Calculations on n-type carriers in SnNa₂O₃ [C2/c, monoclinic] with HSE06+SOC yield a Seebeck coefficient α for a doping density of 1e+18/cm³ at 900 K of -502 μV/K, a Seebeck coefficient α for a doping density of 1e+19/cm³ at 900 K of -306 μV/K and a Seebeck coefficient α for a doping density of 1e+20/cm³ at 900 K of -131 μV/K.
With r²SCAN+rVV10, we obtain for BeCu₃Te₄ [I4̄2m, tetragonal] a cell volume per atom of 23.9 Å3/atom.
With r²SCAN shifted to the HSE06 gap, we obtain for ordered Sn₀.₅Ge₀.₅O₂ [I4₁md, tetragonal] a n(E ⊥ c) at 589 nm of 1.95 and a RI at 589 nm (along c) of 2.02.
With r²SCAN with HSE06 band edges, we obtain for Hf replacing Zn in GaInZnO₄ [R3m, rhombohedral] (remark: further charges may be stable) an E(2+/+) - E_VBM of 2.90 eV, an E_CBM - E(2+/+) of 0.11 eV and an E_CBM - E(+/0) of 0.03 eV.
Calculations on Cr replacing Zr (8-fold site) in Mn5Si3-type Zr₅Si₃ (x_Cr = 5%) with r²SCAN+SOC yield an electronic DOS in a window of about ±0.4 eV centered on the Fermi energy of 0.527 states/eV per atom.
With r2SCAN meta-GGA, we obtain for CuNi₉Ta₂ [P4/mmm, tetragonal] a shear modulus G of 99.8 GPa, a tensile modulus of 261 GPa, a Poisson's ratio ν of 0.31, a calculated density of 11.4 g/cm3 and a K of 228 GPa.
With DFT (PBEsol), we obtain for Ba₃GeO₅ [P4̄3m, cubic] a cell volume per atom of 18.8 Å3/atom.
With HSE06 hybrid DFT, we obtain for ZnPb₄S₅ [I4, tetragonal] (in the unit cell of Pb₄CdS₅) a computed band gap of 1.73 eV.
Calculations on a pair made of Zr replacing Ga and Cl replacing O in beta-Ga₂O₃ [C2/m, monoclinic] with r2SCAN meta-GGA (remark: the host may rearrange around Cl_O–Zr_Ga(0); at or just beyond a band edge in HSE06) yield an E(2+/0) - E_VBM of 3.58 eV.
Calculations on Zn₂Hg₂MgTe₅ [C222, orthorhombic] with LAK (remark: doubtful: it includes the strain energy of another functional's geometry) yield an energy relative to the I4̄m2 ordering of -0.105 meV atom⁻¹.
With PET-OMat-S (machine-learned potential), we obtain for CrV2WN4 [P-6m2] a shear modulus (VRH average) of 210.0 GPa, an E_VRH of 522.3 GPa, a single-crystal elastic constant C11 of 611.6 GPa, a single-crystal elastic constant C12 of 181.6 GPa, a single-crystal elastic constant C13 of 168.1 GPa and a single-crystal elastic constant C33 of 819.9 GPa.
With r2SCAN meta-GGA, we obtain for Hf₂AgNa₃Se₆ [C2/m, monoclinic] a cell volume per atom of 23.4 Å3/atom.
Calculations on Cu₂RbFrTe₂ [Cm, monoclinic] with r²SCAN+rVV10 yield an avg. Bader charge (Fr) of 0.74 e, an avg. Bader charge (Rb) of 0.80 e, an avg. Bader charge (Cu) of 0.09 e and an avg. Bader charge (Te) of -0.86 e.
With r²SCAN with HSE06 band edges, we obtain for a Cu-on-Ba antisite in Cu₂BaGeS₄ [P3₁21, trigonal] (in the growth environment that most promotes this defect) (remark: further charges may be stable) a formation energy with the Fermi level at midgap of 1.32 eV.
With r²SCAN+U+rVV10, we obtain for N₂H₈VOF₄ [Pna2₁, orthorhombic] a cell volume per atom of 7.9 Å3/atom.
Calculations on AuRb₂F₆ [C2/m, monoclinic] with r2SCAN meta-GGA yield an energy above the hull (EAH) of 0.0 meV atom⁻¹, a cohesive energy (E_coh) of 3.20 eV per atom, a calculated density of 5.32 g/cm3 and a formation energy per atom including spin-orbit coupling of -2.090 eV per atom.